Calculated properties

- potassium copper vanadium selenide K$_2$CuVSe$_4$ in Fddd, #70: r2SCAN+rVV10 distance to the next valence band 0.00 eV
- Ta-Mo-Cr compound Ta$_4$Mo$_3$Cr in P4/mmm, #123: r²SCAN field gradient Vzz (Cr) -1.21 ×10²¹ V/m², field gradient's asymmetry (Cr) 0.00, quadrupole coupling size (Cr) 4.37 MHz, highest NQR line (Cr) 2.19 MHz
- Mg4RhPd2Au in R-3m: r²SCAN nearest neighbours (Mg–Rh) 2.67 Å, nearest neighbours (Mg–Pd) 2.69 Å, nearest neighbours (Mg–Au) 2.76 Å
- ordered Sr$_3$BiAs$_{0.5}$P$_{0.5}$ in P2$_1$/c, #14, (010) surface plane, top layer 2 Sr, then Bi, from the bulk band edges: HSE surface electron affinity 1.5 eV
- Ca-Au-Ga compound CaAu$_2$Ga$_5$ in Immm, #71: r²SCAN states at the Fermi level per eV per atom of its element (Ca 3d) 0.20, states at the Fermi level per eV per atom of its element (Au 5d) 0.10, states at the Fermi level per eV per atom of its element (Ga 4s) 0.12, states at the Fermi level per eV per atom of its element (Ga 4p) 0.27
- Mg-Pd-Ag-Zn compound Mg$_2$Pd$_2$AgZn$_5$ in P4/mbm, #127: r²SCAN absorption of a small sphere in water (400 to 700 nm) 19 μm²/μm³, absorption of a small sphere in water (700 to 1350 nm) 2.1 μm²/μm³
- sodium strontium neptunium fluoride Na$_2$SrNpF$_8$ in I$\bar{4}$m2, #119: r2SCAN shifted to the HSE06 gap refractive index at long wavelengths 1.48, electronic permittivity 2.18, refractive index at 589 nm 1.48, birefringence at long wavelengths 0.005, birefringence at 589 nm 0.006, Abbe number 82
- B13N2 in R-3m: r²SCAN plasma frequency 0.96 eV, rms Fermi velocity 3.26 ×10⁵ m/s, resistivity times mean free path 183 ×10⁻¹⁶ Ω m², lowest plasma frequency 0.94 eV, highest plasma frequency 0.99 eV, resistivity times mean free path along best axis 182 ×10⁻¹⁶ Ω m²
- sodium manganese oxide NaMnO$_2$ in Pmmn, #59: r2SCAN+U distance to the next valence band of its spin 0.50 eV
- strontium cobalt germanide Sr$_3$Co$_4$Ge$_4$ in I$\bar{4}$3m, #217: r²SCAN mean Bader charge (Sr) 1.32 e, mean Bader charge (Co) -0.21 e, mean Bader charge (Ge) -0.78 e
- Mg$_2$CdTeSe$_2$ in Cmc2$_1$, #36, at 300 K: r2SCAN+rVV10 lattice thermal conductivity within one 100 nm grain (a) 1.9 W/(m K), lattice thermal conductivity within one 100 nm grain (b) 2.2 W/(m K), lattice thermal conductivity within one 100 nm grain (c) 2.9 W/(m K)
- Cs2PaI8 in C2/m: r2SCAN+rVV10 states at the Fermi level 0.20 per eV per atom
- Sr-Pd-Zn-Ga compound SrPdZnGa in R3m, #160: GGA-PBEsol volume 22 Å³ per atom
- HfSe$_2$Br$_2$ in P$\bar{1}$, #2: DFT-LDA hole mass (harmonic mean over directions) 1.075 m_e
- K2CaZrS4 in P2/m: PET-OMat-S (machine-learned potential) lowest optical phonon at the zone centre (negative if imaginary) 46.96 cm⁻¹
- Co-Pt-Al compound Co$_4$PtAl$_5$ in P4/mmm, #123: MACE-MPA-0 (machine-learned potential) elastic constant C44 117.2 GPa, Poisson's ratio (Hill average) 0.302, longitudinal speed of sound in a polycrystal 6.324 km/s, transverse speed of sound in a polycrystal 3.366 km/s, elastic Debye temperature 486.7 K
- alpha-Sr$_2$Cu(BO$_3$)$_2$: r²SCAN nearest neighbours (B–O) 1.36 Å, nearest neighbours (Cu–O) 1.93 Å, nearest neighbours (Sr–O) 2.51 Å
- InOCl in Pmmn: r2SCAN+rVV10 quadrupole coupling size (O) 1.89 MHz, highest NQR line (O) 0.558 MHz, field gradient Vzz (Cl) -10.8 ×10²¹ V/m², field gradient's asymmetry (Cl) 0.29, quadrupole coupling size (Cl) 21.3 MHz, highest NQR line (Cl) 10.8 MHz
- La3RhGa in C2/m: r²SCAN mean Bader charge (La) 1.00 e, mean Bader charge (Rh) -1.62 e, mean Bader charge (Ga) -1.38 e
- Fm-3m ZrO2(111) on Pnma SrGd2O4(100): r2SCAN+rVV10 work of separation 1.22 J/m², shortest distance across 2.00 Å, interface dipole 1.87 eV
- orthoenstatite MgSiO$_3$, self-trapped electron: r²SCAN trapping energy 0.42 eV, level below conduction band 3.31 eV, distortion energy 2.89 eV
- calcium lanthanum silver selenide CaLaAgSe$_3$ in P2$_1$/m, #11: r²SCAN lowest optical phonon at the zone centre (negative if imaginary) 46.35 cm⁻¹, mean lattice thermal conductivity at 300 K 1.367 W/(m K), mean lattice thermal conductivity at 300 K with a single isotope of each element 1.376 W/(m K)
- Nb-Mo-Ir compound Nb$_5$Mo$_4$Ir in P4/mmm, #123: r²SCAN shear modulus 79.4 GPa, Young's modulus 214 GPa, Poisson ratio 0.35, density 10.4 g/cm³, hydrostatic bulk modulus 233 GPa, universal anisotropy index 0.43
- TiN(100) [Fm$\bar{3}$m] deposited on MgSb$_2$O$_6$(001) [P4$_2$/mnm]: r2SCAN+rVV10 (remark: this method failed a lab check: work of separation) work of separation 3.44 J/m²
- iron cobalt palladium nitride FeCo$_2$PdN in P4/mmm, #123, +3.38% shear strain between [110] and [001]: HSE calculated band gap 0.0 eV
- strontium gallium antimonide Sr$_3$GaSb in C2/m, #12: r2SCAN+rVV10 mean Bader basin volume (Sr) 26.2 Å³, mean Bader basin volume (Ga) 44.2 Å³, mean Bader basin volume (Sb) 57.4 Å³
- Ca$_2$CoTeO$_6$ in P2$_1$/c, #14, at 300 K: r2SCAN+U lattice thermal conductivity 5.1 W/(m K), isotopically pure lattice thermal conductivity 5.1 W/(m K), lattice thermal conductivity in 100 nm grains 3.8 W/(m K), lattice thermal diffusivity 1.9 mm²/s, isochoric heat capacity 2.74 MJ/(m³ K), heat capacity weighted anharmonic linewidth percent of frequency 2.1
- ZnMnFe4O8 in F-43m: r2SCAN+U energy above hull 0.0 meV/atom, density 5.12 g/cm³ [experimental value: Mn0.5Zn0.5Fe2O4 (alloy, spinel, Fd-3m): density 5240.5 kg/m³ (powder, nanostructure, X-ray density, nanocrystalline, nominal composition, secondary Fe2O3 phase present, X-ray diffraction)]
- TiNbAl in Pnma: r²SCAN calculated band gap 0.0 eV
- Ba2TiSnO6 in Fm-3m, holes: HSE06+SOC Seebeck coefficient at 300 K (doping 1e+18 per cm³) 733 μV/K, Seebeck coefficient at 300 K (doping 1e+19 per cm³) 534 μV/K, Seebeck coefficient at 300 K (doping 1e+20 per cm³) 338 μV/K, Seebeck coefficient at 300 K (doping 1e+21 per cm³) 152 μV/K
- Ba6AgAu2N in R3: r²SCAN (remark: metallic, and in good metals electrons carry most of the heat) bulk over shear modulus 3.13, longitudinal sound speed 2.41 km/s, transverse sound speed 1.14 km/s, mean sound speed 1.28 km/s, Debye temperature 112 K, minimum lattice thermal conductivity 0.22 W/(m K)
- Na3NpGe2Te6 in C2/m: r2SCAN+rVV10 states at Fermi level with spin-orbit coupling 0.38 per eV per atom